According to DFT (r2SCAN), LiEuO2 in Pnma has a rms displacement along one axis at 0 K (Li) of 0.087 Å, a rms displacement along one axis at 0 K (Eu) of 0.033 Å and a rms displacement along one axis at 0 K (O) of 0.060 Å.